Calculations on Zn vacancy in Ag2ZnGeSe4 (I-4) with r2SCAN with HSE06 band edges (remark: further charges may be stable) yield a transition level ε(0/-2) measured from the VBM of 0.31 eV and a transition level ε(0/-2) measured down from the CBM of 0.95 eV.

Calculations on vanadium replacing Al in Al-N glass (50 at.% N, balance Al) (site-to-site average) with r²SCAN (remark: the same calculation in HSE06 failed its lab check in oxides; a learned potential made the glass) yield a transition level ε(+2/+1) measured from the VBM of 0.25 eV, a transition level ε(+1/0) measured from the VBM of 1.13 eV and an acceptor ionization energy (0/-1) of 2.74 eV.

With HSE, we obtain for interstitial H in Ba2Ge2Te5 (Pna21) a transition level ε(+1/-1) measured from the VBM of 1.14 eV and a transition level ε(+1/-1) measured down from the CBM of 0.20 eV.

Calculations on Al replacing Si (Al(Si)) in melilite-type Ba₂MgO₇Si₂ with r2SCAN with HSE06 band edges (remark: further charges may be stable) yield an acceptor ionization energy (0/-1) of 1.97 eV and a transition level ε(0/-1) measured down from the CBM of 4.30 eV.